{"compound": "Rh2ZnIn2", "space_group": "Immm", "method": "DFT-r2SCAN", "ρλ figure of merit along the worst transport axis [×10⁻¹⁶ Ω m²]": 22.2}
{"compound": "Ta4GaSiC2", "space_group": "P-6m2", "method": "DFT-r2SCAN", "ρλ figure of merit along the worst transport axis [×10⁻¹⁶ Ω m²]": 34.7}